{"compound": "Ti₂Mg₂Se₅", "space_group": "No. 147", "method": "r2SCAN+rVV10", "remark": "the magnetic order is undecided", "max. atomic moment [μ_B]": 0.81, "μ0M [T]": 0.04, "magnitude of the spin polarisation P at the Fermi energy [%]": 84}
{"compound": "ordered Al₀.₂₅In₀.₇₅As", "space_group": "No. 215", "method": "PET-MAD-S 1.6 (machine-learned potential)", "V/N [Å³ per atom]": 26.9}
{"compound": "Ni₄Mg₅Y₉", "space_group": "No. 123", "method": "DFT-r2SCAN", "average Bader volume per Y atom [Å^3]": 20.1, "average Bader volume per Mg atom [Å^3]": 25.8, "average Bader volume per Ni atom [Å^3]": 31.6}
{"compound": "Sn₂TiO₆", "space_group": "No. 136", "system": "substitutional Cl on the O site (site 2 of 2), 1 of 24 replaced", "method": "SOGGA11", "remark": "doubtful", "net magnetic moment of the simulation cell (spin only) [μ_B]": 0.469, "maximum local spin moment [μ_B]": 0.279}